Calculated properties

MgSi<sub>2</sub> [R-3m] by r2SCAN -> free-carrier plasma frequency 4.77 eV, √⟨v_F²⟩ 8.27 ×10⁵ m/s, ρ<sub>0</sub> × λ 18.7 ×10⁻¹⁶ Ω m², smallest intraband plasma frequency 3.95 eV, maximum Drude plasma frequency 6.07 eV, resistivity × MFP along the best axis 12.6 ×10⁻¹⁶ Ω m²
Pt<sub>2</sub>IrRh [P4/nmm] by r2SCAN -> free-carrier plasma frequency 6.68 eV, √⟨v_F²⟩ 4.57 ×10⁵ m/s, ρ<sub>0</sub> × λ 5.58 ×10⁻¹⁶ Ω m², smallest intraband plasma frequency 5.61 eV, maximum Drude plasma frequency 7.16 eV, resistivity × MFP along the best axis 4.89 ×10⁻¹⁶ Ω m²
Y<sub>7</sub>GeS<sub>5</sub> [Cmcm] by r2SCAN -> free-carrier plasma frequency 2.42 eV, √⟨v_F²⟩ 3.21 ×10⁵ m/s, ρ<sub>0</sub> × λ 29.4 ×10⁻¹⁶ Ω m², smallest intraband plasma frequency 1.94 eV, maximum Drude plasma frequency 2.70 eV, resistivity × MFP along the best axis 25.7 ×10⁻¹⁶ Ω m²
Ga<sub>2</sub>ZnAuCa [Imm2] by r2SCAN -> free-carrier plasma frequency 6.15 eV, √⟨v_F²⟩ 8.89 ×10⁵ m/s, ρ<sub>0</sub> × λ 12.0 ×10⁻¹⁶ Ω m², smallest intraband plasma frequency 5.85 eV, maximum Drude plasma frequency 6.49 eV, resistivity × MFP along the best axis 11.7 ×10⁻¹⁶ Ω m²
Ti5Zn4Ga [P4/mmm] by r2SCAN -> free-carrier plasma frequency 4.31 eV, √⟨v_F²⟩ 4.90 ×10⁵ m/s, ρ<sub>0</sub> × λ 13.6 ×10⁻¹⁶ Ω m², smallest intraband plasma frequency 2.96 eV, maximum Drude plasma frequency 4.84 eV, resistivity × MFP along the best axis 10.8 ×10⁻¹⁶ Ω m²
Mg2AuAl3 [P63/mmc] by r2SCAN -> free-carrier plasma frequency 5.10 eV, √⟨v_F²⟩ 8.66 ×10⁵ m/s, ρ<sub>0</sub> × λ 17.5 ×10⁻¹⁶ Ω m², smallest intraband plasma frequency 3.87 eV, maximum Drude plasma frequency 5.61 eV, resistivity × MFP along the best axis 14.7 ×10⁻¹⁶ Ω m²
GaMg<sub>2</sub>As [Cm] by r2SCAN -> free-carrier plasma frequency 2.16 eV, √⟨v_F²⟩ 6.29 ×10⁵ m/s, ρ<sub>0</sub> × λ 70.0 ×10⁻¹⁶ Ω m², smallest intraband plasma frequency 1.27 eV, maximum Drude plasma frequency 2.80 eV, resistivity × MFP along the best axis 44.3 ×10⁻¹⁶ Ω m²
VFe6Co [P4/mmm] by r2SCAN -> free-carrier plasma frequency 4.55 eV, √⟨v_F²⟩ 5.02 ×10⁵ m/s, ρ<sub>0</sub> × λ 12.7 ×10⁻¹⁶ Ω m², smallest intraband plasma frequency 4.40 eV, maximum Drude plasma frequency 4.62 eV, resistivity × MFP along the best axis 12.2 ×10⁻¹⁶ Ω m²
Al<sub>2</sub>Ni<sub>4</sub>Ti<sub>3</sub> [P-3m1] by r2SCAN -> free-carrier plasma frequency 2.29 eV, √⟨v_F²⟩ 1.68 ×10⁵ m/s, ρ<sub>0</sub> × λ 17.4 ×10⁻¹⁶ Ω m², smallest intraband plasma frequency 2.28 eV, maximum Drude plasma frequency 2.31 eV, resistivity × MFP along the best axis 16.7 ×10⁻¹⁶ Ω m²
IrGa<sub>2</sub>CoO<sub>8</sub> [Cmmm] by r²SCAN+U -> free-carrier plasma frequency 1.16 eV, √⟨v_F²⟩ 1.40 ×10⁵ m/s, ρ<sub>0</sub> × λ 54.6 ×10⁻¹⁶ Ω m², smallest intraband plasma frequency 0.81 eV, maximum Drude plasma frequency 1.45 eV, resistivity × MFP along the best axis 39.2 ×10⁻¹⁶ Ω m²
CaGaGe [P63/mmc] by r2SCAN -> free-carrier plasma frequency 2.28 eV, √⟨v_F²⟩ 4.19 ×10⁵ m/s, ρ<sub>0</sub> × λ 45.1 ×10⁻¹⁶ Ω m², smallest intraband plasma frequency 1.82 eV, maximum Drude plasma frequency 2.99 eV, resistivity × MFP along the best axis 28.2 ×10⁻¹⁶ Ω m²
Ge<sub>3</sub>SbSe<sub>6</sub> [P2<sub>1</sub>/m] by r²SCAN+rVV10 -> free-carrier plasma frequency 1.32 eV, √⟨v_F²⟩ 2.92 ×10⁵ m/s, ρ<sub>0</sub> × λ 92.0 ×10⁻¹⁶ Ω m², smallest intraband plasma frequency 0.35 eV, maximum Drude plasma frequency 2.11 eV, resistivity × MFP along the best axis 36.1 ×10⁻¹⁶ Ω m²
Mo<sub>12</sub>P<sub>7</sub> [P-6] by r2SCAN -> free-carrier plasma frequency 2.46 eV, √⟨v_F²⟩ 2.48 ×10⁵ m/s, ρ<sub>0</sub> × λ 21.7 ×10⁻¹⁶ Ω m², smallest intraband plasma frequency 1.66 eV, maximum Drude plasma frequency 3.56 eV, resistivity × MFP along the best axis 11.0 ×10⁻¹⁶ Ω m²
AlCr<sub>6</sub>Ge [Pm-3] by r2SCAN -> free-carrier plasma frequency 2.17 eV, √⟨v_F²⟩ 2.50 ×10⁵ m/s, ρ<sub>0</sub> × λ 27.8 ×10⁻¹⁶ Ω m²
AlPd<sub>12</sub>Hf<sub>3</sub> [P4/mmm] by r2SCAN -> free-carrier plasma frequency 2.56 eV, √⟨v_F²⟩ 6.06 ×10⁵ m/s, ρ<sub>0</sub> × λ 48.0 ×10⁻¹⁶ Ω m², smallest intraband plasma frequency 1.58 eV, maximum Drude plasma frequency 2.93 eV, resistivity × MFP along the best axis 36.4 ×10⁻¹⁶ Ω m²
Zn<sub>5</sub>TaTi<sub>4</sub> [P4/mmm] by r2SCAN -> free-carrier plasma frequency 4.57 eV, √⟨v_F²⟩ 5.05 ×10⁵ m/s, ρ<sub>0</sub> × λ 12.5 ×10⁻¹⁶ Ω m², smallest intraband plasma frequency 2.98 eV, maximum Drude plasma frequency 5.19 eV, resistivity × MFP along the best axis 9.61 ×10⁻¹⁶ Ω m²